DFT results

Within r2SCAN+rVV10 shifted to the HSE06 gap, GaI (I4/mmm) is found to have a computed absorption onset relative to the band gap of 0.73 eV, a direct absorption onset at α = 10 μm⁻¹ of 2.79 eV, an α_direct at λ = 589 nm of 0.11 per μm and an ideal solar cell efficiency for a 0.5 μm thick absorber with direct absorption only of 11.7 %. Within r2SCAN shifted to the HSE06 gap, Zn3Sr2O5 (Immm) is found to have a computed absorption onset relative to the band gap of 1.20 eV, a direct absorption onset at α = 10 μm⁻¹ of 4.03 eV, an α_direct at λ = 589 nm of 0.00 per μm and an ideal solar cell efficiency for a 0.5 μm thick absorber with direct absorption only of 2.3 %. Within r2SCAN+rVV10 shifted to the HSE06 gap, RbSbSiS4 (P21/m) is found to have a computed absorption onset relative to the band gap of 0.19 eV, a direct absorption onset at α = 10 μm⁻¹ of 3.10 eV, an α_direct at λ = 589 nm of 0.00 per μm and an ideal solar cell efficiency for a 0.5 μm thick absorber with direct absorption only of 7.4 %. Hf3Mn2S8 (C2/m) was studied in r2SCAN shifted to the HSE06 gap, where its computed absorption onset relative to the band gap equals 0.49 eV, its direct absorption onset at α = 10 μm⁻¹ equals 2.60 eV, its α_direct at λ = 589 nm equals 1.1 per μm and its ideal solar cell efficiency for a 0.5 μm thick absorber with direct absorption only equals 16.0 %. Within r2SCAN shifted to the HSE06 gap with spin–orbit coupling, SrTl2Po2 (R-3m) is found to have a computed absorption onset relative to the band gap of 0.15 eV, a direct absorption onset at α = 10 μm⁻¹ of 1.55 eV, an α_direct at λ = 589 nm of 34 per μm and an ideal solar cell efficiency for a 0.5 μm thick absorber with direct absorption only of 23.3 %. ZnCdSeS (P3m1) was studied in r2SCAN shifted to the HSE06 gap, where its computed absorption onset relative to the band gap equals 0.04 eV, its direct absorption onset at α = 10 μm⁻¹ equals 3.61 eV, its α_direct at λ = 589 nm equals 0.00 per μm and its ideal solar cell efficiency for a 0.5 μm thick absorber with direct absorption only equals 16.2 %. Within r2SCAN shifted to the HSE06 gap, IrTlLi6O6 (R-3m) is found to have a computed absorption onset relative to the band gap of 0.09 eV, a direct absorption onset at α = 10 μm⁻¹ of 1.63 eV, an α_direct at λ = 589 nm of 10 per μm and an ideal solar cell efficiency for a 0.5 μm thick absorber with direct absorption only of 26.1 %. EuCaLi2F8 (I-4) was studied in r2SCAN shifted to the HSE06 gap, where its computed absorption onset relative to the band gap equals 0.14 eV, its direct absorption onset at α = 10 μm⁻¹ equals 0.59 eV, its α_direct at λ = 589 nm equals 5.5 per μm and its ideal solar cell efficiency for a 0.5 μm thick absorber with direct absorption only equals 8.8 %. Within r2SCAN shifted to the HSE06 gap, Bi2ScO4F (P4/mmm) is found to have a computed absorption onset relative to the band gap of 0.15 eV, a direct absorption onset at α = 10 μm⁻¹ of 4.68 eV, an α_direct at λ = 589 nm of 0.00 per μm and an ideal solar cell efficiency for a 0.5 μm thick absorber with direct absorption only of 7.1 %. Within r2SCAN+rVV10 shifted to the HSE06 gap, PtLaI (P-3m1) is found to have a computed absorption onset relative to the band gap of 0.15 eV, a direct absorption onset at α = 10 μm⁻¹ of 1.58 eV, an α_direct at λ = 589 nm of 50 per μm and an ideal solar cell efficiency for a 0.5 μm thick absorber with direct absorption only of 27.8 %. Within r2SCAN+rVV10 shifted to the HSE06 gap, EuSr3N2I2 (P3m1) is found to have a computed absorption onset relative to the band gap of 0.06 eV, a direct absorption onset at α = 10 μm⁻¹ of 1.65 eV, an α_direct at λ = 589 nm of 9.4 per μm and an ideal solar cell efficiency for a 0.5 μm thick absorber with direct absorption only of 28.6 %. Sn4Sr4Ba3 (Immm) was studied in r2SCAN shifted to the HSE06 gap, where its computed absorption onset relative to the band gap equals 0.17 eV, its direct absorption onset at α = 10 μm⁻¹ equals 1.28 eV, its α_direct at λ = 589 nm equals 51 per μm and its ideal solar cell efficiency for a 0.5 μm thick absorber with direct absorption only equals 7.4 %. Within r2SCAN shifted to the HSE06 gap, ScHTe (P-6m2) is found to have a computed absorption onset relative to the band gap of 0.05 eV, a direct absorption onset at α = 10 μm⁻¹ of 2.03 eV, an α_direct at λ = 589 nm of 14 per μm and an ideal solar cell efficiency for a 0.5 μm thick absorber with direct absorption only of 31.3 %. BeZnTe2 (P-4m2) was studied in r2SCAN shifted to the HSE06 gap with spin–orbit coupling, where its computed absorption onset relative to the band gap equals 0.63 eV, its direct absorption onset at α = 10 μm⁻¹ equals 3.60 eV, its α_direct at λ = 589 nm equals 0.00 per μm and its ideal solar cell efficiency for a 0.5 μm thick absorber with direct absorption only equals 5.8 %. Within r2SCAN shifted to the HSE06 gap, GaGeV8S16 (P-4m2) is found to have a computed absorption onset relative to the band gap of 0.35 eV, a direct absorption onset at α = 10 μm⁻¹ of 1.49 eV, an α_direct at λ = 589 nm of 22 per μm and an ideal solar cell efficiency for a 0.5 μm thick absorber with direct absorption only of 20.7 %. Within r2SCAN+rVV10 shifted to the HSE06 gap, MoW3Te6Se2 (P3m1) is found to have a computed absorption onset relative to the band gap of 0.79 eV, a direct absorption onset at α = 10 μm⁻¹ of 1.70 eV, an α_direct at λ = 589 nm of 29 per μm and an ideal solar cell efficiency for a 0.5 μm thick absorber with direct absorption only of 10.0 %. InMn2BiO6 (R3) was studied in r2SCAN+U shifted to the HSE06 gap, where its computed absorption onset relative to the band gap equals 0.40 eV, its direct absorption onset at α = 10 μm⁻¹ equals 1.56 eV, its α_direct at λ = 589 nm equals 52 per μm and its ideal solar cell efficiency for a 0.5 μm thick absorber with direct absorption only equals 21.2 %. Within r2SCAN+rVV10 shifted to the HSE06 gap, K3Ta2S11 (C2/c) is found to have a computed absorption onset relative to the band gap of 0.03 eV, a direct absorption onset at α = 10 μm⁻¹ of 3.18 eV, an α_direct at λ = 589 nm of 0.00 per μm and an ideal solar cell efficiency for a 0.5 μm thick absorber with direct absorption only of 9.8 %. SnFe2RbBr8 (P1) was studied in r2SCAN+U+rVV10 shifted to the HSE06 gap, where its computed absorption onset relative to the band gap equals 0.05 eV, its direct absorption onset at α = 10 μm⁻¹ equals 2.99 eV, its α_direct at λ = 589 nm equals 0.72 per μm and its ideal solar cell efficiency for a 0.5 μm thick absorber with direct absorption only equals 17.3 %. Within r2SCAN shifted to the HSE06 gap, TlAgS2O8 (C2/m) is found to have a computed absorption onset relative to the band gap of 0.31 eV, a direct absorption onset at α = 10 μm⁻¹ of 2.97 eV, an α_direct at λ = 589 nm of 0.00 per μm and an ideal solar cell efficiency for a 0.5 μm thick absorber with direct absorption only of 6.4 %. Within r2SCAN+U+rVV10 shifted to the HSE06 gap, Fe2BaI8 (C2/m) is found to have a computed absorption onset relative to the band gap of 0.18 eV, a direct absorption onset at α = 10 μm⁻¹ of 2.42 eV, an α_direct at λ = 589 nm of 0.00 per μm and an ideal solar cell efficiency for a 0.5 μm thick absorber with direct absorption only of 15.0 %. Ca2Mo3O8 (P63mc) was studied in r2SCAN+U shifted to the HSE06 gap, where its computed absorption onset relative to the band gap equals 0.03 eV, its direct absorption onset at α = 10 μm⁻¹ equals 3.94 eV, its α_direct at λ = 589 nm equals 0.17 per μm and its ideal solar cell efficiency for a 0.5 μm thick absorber with direct absorption only equals 18.8 %. Sr3SbAs (Pmmn) was studied in r2SCAN+rVV10 shifted to the HSE06 gap, where its computed absorption onset relative to the band gap equals 0.15 eV, its direct absorption onset at α = 10 μm⁻¹ equals 2.16 eV, its α_direct at λ = 589 nm equals 6.7 per μm and its ideal solar cell efficiency for a 0.5 μm thick absorber with direct absorption only equals 26.6 %. AuAgRbCl6 (P1) was studied in r2SCAN+rVV10 shifted to the HSE06 gap, where its computed absorption onset relative to the band gap equals 0.11 eV, its direct absorption onset at α = 10 μm⁻¹ equals 1.66 eV, its α_direct at λ = 589 nm equals 1.1 per μm and its ideal solar cell efficiency for a 0.5 μm thick absorber with direct absorption only equals 17.1 %.